Simulation summary

formula; symmetry; theory; unit cell volume [Å³]; number of formula units Z; volume per atom [Å³]
Al4AsP3; P-43m, cubic; revPBE+D3(BJ); 163.8; 1; 20.47